Simulation summary

## CuAgAl2S2Te2 [P1, #1]
PET-OMat-S (machine-learned potential) results
B0: 56 GPa

## Zr5Al [Cmmm]
PBEsol results
B0: 102 GPa